Task: estimate the r2SCAN + spin-orbit coupling result for Ba2In2O5 (space group P4/mmm) (remark: The undoped crystal's own electrons and holes change the coefficient by 10 μV/K or more up to 10¹⁸ per cm³ at 600 K and up to 10¹⁹ at 900 K, and the second set's often at heavier doping and lower temperature too. Those values, of which some even have their sign reversed, hang on the gap, and on giving electrons and holes the same relaxation time. r2SCAN usually makes a gap too narrow. HSE06 gives these bands a gap of 1.45 eV).
Answer: thermoelectric power of the undoped crystal at 600 K with density-of-states scattering -600 uV/K and thermoelectric power of the undoped crystal at 900 K with density-of-states scattering -400 uV/K

Q: What does r2SCAN + spin-orbit coupling give for Sr₄Bi₆O₁₉ (space group I23, #197) (remark: The undoped crystal's own electrons and holes change the coefficient by 10 μV/K or more up to 10¹⁹ per cm³ at 600 K and up to 10²⁰ at 900 K, and the second set's often at heavier doping and lower temperature too. Those values, of which some even have their sign reversed, hang on the gap, and on giving electrons and holes the same relaxation time. r2SCAN usually makes a gap too narrow. HSE06 gives these bands a gap of 1.57 eV; The holes are so heavy that they may hop rather than move in bands, which the calculation assumes)?
A: The thermoelectric power of the undoped crystal at 600 K with density-of-states scattering is -521 uV/K and the thermoelectric power of the undoped crystal at 900 K with density-of-states scattering is -333 uV/K.

Task: estimate the HSE06 + spin-orbit coupling result for chalcopyrite MgSnSb₂.
Answer: thermoelectric power of the undoped crystal at 600 K with density-of-states scattering -676 uV/K and thermoelectric power of the undoped crystal at 900 K with density-of-states scattering -403 uV/K

Q: What does HSE06 + spin-orbit coupling give for ZnInGaTe₂Se₂ (space group P1, #1)?
A: The thermoelectric power of the undoped crystal at 900 K with density-of-states scattering is -957 uV/K.

Task: estimate the r2SCAN + spin-orbit coupling result for HgGeS (space group Pmmn, #59) (remark: The undoped crystal's own electrons and holes change the coefficient by 10 μV/K or more up to 10²⁰ per cm³ at 300 K, up to 10²⁰ at 600 K and up to 10²⁰ at 900 K, and the second set's often at heavier doping and lower temperature too. Those values, of which some even have their sign reversed, hang on the overlap, and on giving electrons and holes the same relaxation time. r2SCAN can close a real gap. HSE06 gives these bands no gap).
Answer: thermoelectric power of the undoped crystal at 300 K with density-of-states scattering -19 uV/K, thermoelectric power of the undoped crystal at 600 K with density-of-states scattering -20 uV/K and thermoelectric power of the undoped crystal at 900 K with density-of-states scattering -12 uV/K

Q: What does r2SCAN + spin-orbit coupling give for ErHCl (space group R-3m) (remark: The undoped crystal's own electrons and holes change the coefficient by 10 μV/K or more up to 10²⁰ per cm³ at 300 K, up to 10²⁰ at 600 K and up to 10²¹ at 900 K, and the second set's often at heavier doping and lower temperature too. Those values, of which some even have their sign reversed, hang on the overlap, and on giving electrons and holes the same relaxation time. r2SCAN can close a real gap. In the DFT code and without spin-orbit coupling, HSE06 gives these bands no gap)?
A: The thermoelectric power of the undoped crystal at 300 K with density-of-states scattering is 46 uV/K, the thermoelectric power of the undoped crystal at 600 K with density-of-states scattering is 89 uV/K and the thermoelectric power of the undoped crystal at 900 K with density-of-states scattering is 87 uV/K.

Task: estimate the r2SCAN + spin-orbit coupling result for ullmannite-type IrSbS.
Answer: thermoelectric power of the undoped crystal at 900 K with density-of-states scattering 677 uV/K

Task: estimate the HSE06 + spin-orbit coupling result for Ga₃AsTeSe₂ (space group Cm, #8).
Answer: thermoelectric power of the undoped crystal at 600 K with density-of-states scattering -714 uV/K and thermoelectric power of the undoped crystal at 900 K with density-of-states scattering -480 uV/K